{"compound": "P₂S₃", "space_group": "P2₁/m, No. 11", "method": "r2SCAN+D3(BJ)", "cell volume (Z = 2) [Å³]": 200.5}
{"compound": "molybdenum palladium selenide Mo₃PdSe₈", "space_group": "R3̄, No. 148", "method": "PBEsol", "cell volume (hexagonal axes, 36 atoms) [Å³]": 691.9}